[DFT-r2SCAN] Bi2TiAlO6 (Fm-3m, no. 225): unit cell volume = 458.4 Å³, number of atoms in the cell = 40, volume per atom = 11.46 Å³